{"formula": "amorphous Nb2O5", "case": "Nb-site Ga", "xc": "DFT-HSE06", "remark": "this method failed its lab check; a learned potential made the glass", "σ of ε(0/-1) − E_VBM over sites [eV]": 0.39, "σ of ε(-1/-2) − E_VBM over sites [eV]": 0.28, "σ of ε(0/-2) − E_VBM over sites [eV]": 0.18}
{"formula": "intermetallic BaCa2Pt9", "sg": "R-3m, rhombohedral", "xc": "DFT-r2SCAN", "principal component of the electric field gradient at the barium site [×10²¹ V/m²]": 12.3, "asymmetry parameter of the electric field gradient at Ba": 0.00, "abs(CQ) for Ba [MHz]": 70.5, "highest Ba NQR frequency [MHz]": 35.2, "principal component of the electric field gradient at the calcium site [×10²¹ V/m²]": 0.39, "asymmetry parameter of the electric field gradient at Ca": 0.00}
{"formula": "intermetallic TiCu3", "sg": "Fm-3m, cubic", "xc": "DFT-HSE06", "mean atomic volume [A^3/atom]": 12.9}
{"formula": "intermetallic Sc4PdPt2", "sg": "R-3m, rhombohedral", "xc": "DFT-r2SCAN", "imaginary part of the interband dielectric function at 0.5 eV": 38, "imaginary part of the interband dielectric function at 0.75 eV": 37, "imaginary part of the interband dielectric function at 1 eV": 39, "imaginary part of the interband dielectric function at 1.25 eV": 27, "imaginary part of the interband dielectric function at 1.5 eV": 21, "imaginary part of the interband dielectric function at 2 eV": 9.6}